Computed values

trigonal CrScCl₆ (P-31c), temperature: 300, mass of: Cl, mass: 79.9; Boltzmann equation in r²SCAN+U+rVV10, with Cl's mass set to 79.9 (remark: without scattering by spins); average lattice thermal conductivity at 300 K (BTE, r2SCAN+U) with the atomic mass of one element changed: 2.41 W/(m·K); κL along the highest-κL direction with one element's mass modified (BTE, r²SCAN+U, 300 K): 3.31 W/(m·K); lattice thermal conductivity along the least conductive direction at 300 K (BTE, r2SCAN+U, atomic mass of one element modified): 0.61 W/(m·K); lattice thermal conductivity anisotropy ratio κ_max/κ_min at 300 K (BTE, r2SCAN+U, one element's mass changed): 5.41; average κL without isotope scattering at 300 K (r2SCAN+U BTE, one element's mass changed): 2.45 W/(m·K); lattice thermal conductivity along the a axis at 300 K from the Boltzmann transport equation using r²SCAN+U, with the mass of one element altered: 3.31 W/(m·K)